Computed values

compound & symmetry & theory & result \\
\hline
Cd3S2Se2Zn & R3m & Stillinger-Weber (force field) & unit-cell volume (hexagonal axes, 24 atoms) 593.4 Å³; volume per atom 24.72 Å³ \\
AsCl5Rb2 & I4mm & PET-MAD-S 1.6 (machine-learned potential) & unit-cell volume 498.6 Å³; number of atoms in the cell 16 \\
BaBi2F11 & Ibam & DFT (r2SCAN) & unit-cell volume (Z = 4) 1040 Å³ \\
Ge4S2SeTe & Pm & rVV10 & unit-cell volume 200.2 Å³; number of formula units Z 1 \\
CuSb2Ti5 & I4/mcm & DFT (r2SCAN) & unit-cell volume (32 atoms) 556.2 Å³ \\
fcc Ni & - & rSCAN & unit-cell volume 42.06 Å³; number of atoms in the cell 4 \\
CmSiO4 & I41/amd & DFT (r2SCAN) & unit-cell volume 307.0 Å³; number of atoms in the cell 24; volume per atom 12.79 Å³ \\
cubic perovskite KNbO3 & - & vdW-DF-C09 & unit-cell volume 63.71 Å³; number of atoms in the cell 5 \\
O5VY2 & C2/c & r2SCAN+U & unit-cell volume 898.6 Å³; number of atoms in the cell 64; volume per atom 14.04 Å³ \\
rutile O2Sn & - & MS2 & unit-cell volume (6 atoms) 74.04 Å³ \\
C2Hf2TiW3 & P3m1 & OFR2 & unit-cell volume 117.8 Å³; number of formula units Z 1; volume per atom 14.72 Å³ \\
AuIRb2 & P4/mmm & DFT (r2SCAN) & unit-cell volume 157.1 Å³; number of atoms in the cell 4 \\